Calculated properties

At the SevenNet-0 (machine-learned potential) level, scandium tantalate (ScTaO4) (Cmmm) shows a bulk modulus K of 178 GPa.